DFT results

CdRuTeO6 (space group P-31c, trigonal); r²SCAN; ΔH_f: -1.18 eV atom⁻¹